DFT results

* SrZn2Al2 [I4/mmm]: DFT (r2SCAN) cell volume V 210.2 Å³, number of formula units Z 2
* GdTiGe [I4/mmm]: DFT (PBEsol) volume of the unit cell 247.8 Å³, number of formula units Z 4
* CoPdSi₂ [Pmc2₁, orthorhombic]: MACE-MPA-0 (machine-learned potential) cell volume V 105.0 Å³, number of formula units Z 2, volume per atom 13.13 Å³
* ZnAlPSe [Pmc2₁, orthorhombic]: DFT (r2SCAN) unit-cell volume 350.6 Å³, number of atoms in the cell 16
* MgZnNa₂F₆ [Fm3̄m, cubic]: vdW-DF3-opt1 unit cell volume 490.3 Å³, number of formula units Z 4
* Pb₂SnS₂Se [C2, monoclinic]: LAK cell volume 356.0 Å³, number of atoms in the cell 12
* Pd₃AgCu₂Sn₂ [Pm, monoclinic]: MACE-MPA-0 (machine-learned potential) volume of the unit cell (8 atoms) 130.4 Å³, volume per atom 16.30 Å³
* PdRh₂O₄ [Fd3̄m, cubic]: MACE-MPA-0 (machine-learned potential) unit cell volume 680.0 Å³, number of formula units Z 8, volume per atom 12.14 Å³
* Na₃ZnF₆ [R3, rhombohedral]: hybrid DFT (HSE06) cell volume V (hexagonal axes) 394.7 Å³, number of atoms in the cell 30
* K₂Cr₂O₇ [C2/m, monoclinic]: DFT (r2SCAN) conventional cell volume (22 atoms) 405.0 Å³
* KAuSe [Cmcm, orthorhombic]: PET-OMat-S (machine-learned potential) unit-cell volume (12 atoms) 391.7 Å³
* Gd₂MgSi₂ [P4/mbm, tetragonal]: DFT (r2SCAN) cell volume 223.1 Å³, number of atoms in the cell 10